{"compound": "Cu2InScO4", "space_group": "P-3m1", "method": "rSCAN", "volume of the unit cell (8 atoms) [Å³]": 105.8, "volume per atom [Å³]": 13.23}
{"compound": "Sn2CN4", "space_group": "Aea2", "method": "BLYP", "volume of the unit cell (Z = 4) [Å³]": 560.4}